Simulation summary

ScAlGe [Cmcm] was studied in r²SCAN, where its cell volume equals 214.4 Å³ and its number of formula units Z equals 4.